Calculated properties

Task: estimate the r2SCAN meta-GGA result for ScHfIrZn (#216).
Answer: modulus of rigidity 61.6 GPa, Young's modulus 163 GPa, Poisson's ratio 0.32, density ρ 11.4 g cm⁻³, inverse volume compressibility 150 GPa and elastic anisotropy (universal index) 0.20

Task: estimate the r2SCAN meta-GGA result for CsBiO2 (C2/c).
Answer: modulus of rigidity 12.1 GPa, Young's modulus 31.0 GPa, Poisson's ratio 0.28, density ρ 6.32 g cm⁻³, inverse volume compressibility 19.1 GPa and elastic anisotropy (universal index) 3.2

Task: estimate the r2SCAN meta-GGA result for Sr2PdHfO6 (#14).
Answer: modulus of rigidity 85.9 GPa, Young's modulus 221 GPa, Poisson's ratio 0.29, density ρ 7.20 g cm⁻³, inverse volume compressibility 173 GPa and elastic anisotropy (universal index) 0.22

Q: What does r2SCAN meta-GGA give for CoRuZnGe (#216)?
A: The modulus of rigidity is 85.0 GPa, the Young's modulus is 221 GPa, the Poisson's ratio is 0.30, the density ρ is 9.84 g cm⁻³, the inverse volume compressibility is 185 GPa and the elastic anisotropy (universal index) is 0.06.

Q: What does r2SCAN meta-GGA give for Sr2Ag3Ga (#25)?
A: The modulus of rigidity is 14.9 GPa, the Young's modulus is 40.0 GPa, the Poisson's ratio is 0.34, the density ρ is 6.00 g cm⁻³, the inverse volume compressibility is 37.4 GPa and the elastic anisotropy (universal index) is 0.58.

Task: estimate the r2SCAN meta-GGA result for Ba3Sr3NbO8 (#166).
Answer: modulus of rigidity 43.1 GPa, Young's modulus 109 GPa, Poisson's ratio 0.26, density ρ 5.20 g cm⁻³, inverse volume compressibility 76.4 GPa and elastic anisotropy (universal index) 0.05

Q: What does r2SCAN meta-GGA give for Hf6Co7Al16 (Fm-3m)?
A: The modulus of rigidity is 98.8 GPa, the Young's modulus is 241 GPa, the Poisson's ratio is 0.22, the density ρ is 7.50 g cm⁻³, the inverse volume compressibility is 144 GPa and the elastic anisotropy (universal index) is 0.21.

Task: estimate the r2SCAN meta-GGA result for La2MgNi4Ga3 (#115).
Answer: modulus of rigidity 14.1 GPa, Young's modulus 40.3 GPa, Poisson's ratio 0.43, density ρ 6.95 g cm⁻³ and inverse volume compressibility 94.8 GPa

Q: What does r2SCAN meta-GGA give for SrCa2Ni (#12)?
A: The modulus of rigidity is 10.8 GPa, the Young's modulus is 27.7 GPa, the Poisson's ratio is 0.28, the density ρ is 2.77 g cm⁻³, the inverse volume compressibility is 20.2 GPa and the elastic anisotropy (universal index) is 0.57.

Task: estimate the r2SCAN meta-GGA result for BaMnCm2S5 (I4/mcm).
Answer: modulus of rigidity 33.8 GPa, Young's modulus 86.3 GPa, Poisson's ratio 0.28, density ρ 6.72 g cm⁻³, inverse volume compressibility 64.2 GPa and elastic anisotropy (universal index) 0.08

Q: What does r2SCAN meta-GGA give for Ba2GaHP4O14 (#2)?
A: The modulus of rigidity is 32.8 GPa, the Young's modulus is 84.5 GPa, the Poisson's ratio is 0.29, the density ρ is 4.14 g cm⁻³, the inverse volume compressibility is 62.3 GPa and the elastic anisotropy (universal index) is 1.7.

Q: What does r2SCAN meta-GGA give for Pt2NiGa (I4/mmm)?
A: The modulus of rigidity is 76.4 GPa, the Young's modulus is 205 GPa, the Poisson's ratio is 0.34, the density ρ is 15.6 g cm⁻³, the inverse volume compressibility is 217 GPa and the elastic anisotropy (universal index) is 0.52.